r2SCAN meta-GGA gives Hf4N5 in C2/m a flat-surface solar absorptance of 65 %, a −ε1/ε2 at 633 nm of 0.00, a reflectivity R(λ = 633 nm) of 35 % and a light transmittance τv of a layer of thickness 10 nm under daylight illumination of 87 %. r2SCAN meta-GGA gives Fe3GaN in R-3m a formation energy per atom of -0.09 eV/atom. DFT (PBEsol) predicts that RbSmTe2 in R-3m (remark: 4f moments left out) has a magnetic moment of 0.00 μB per atom. r²SCAN+rVV10 gives RbRuBrF5 in P-1, No. 2 a crystallographic density Dx of 4.09 g/cm^3, an E_hull (compound itself excluded from the hull) of 43 meV per atom and a cohesive energy (E_coh) of 3.78 eV/atom. GW (G0W0 from PBE) gives rhombohedral KNbO3 in R3m (at 2 GPa) a theoretical Eg^dir of 4.182 eV. As measured, CdF2 (fluorite, Fm-3m) at ambient pressure has a longitudinal speed of sound of 4.838 km/s (295 K, Hill average of single-crystal constants, ultrasonic pulse), a transverse speed of sound of 2.26 km/s (295 K, Hill average of single-crystal constants, ultrasonic pulse) and a Debye temperature of 337 K (from elastic constants). PET-OMAD-S (machine-learned potential) gives fluorite cadmium(II) fluoride (at a pressure of 5 GPa) a speed of sound (longitudinal, polycrystalline) of 5.176 km s⁻¹, a transverse sound velocity vt of the polycrystalline aggregate of 2.209 km s⁻¹ and a ΘD (elastic) of 320.2 K. r2SCAN meta-GGA predicts that LaTa2O6 in Pmma, No. 51 has a crystallographic density Dx of 7.94 g/cm^3, an E_hull (compound itself excluded from the hull) of 38 meV per atom, a cohesive energy (E_coh) of 7.38 eV/atom and an electronic density of states at the Fermi level N(EF) of 0.34 per eV per atom. r²SCANh predicts that Na3AlAs2 in Ibam has a formation energy per atom of -0.68 eV/atom.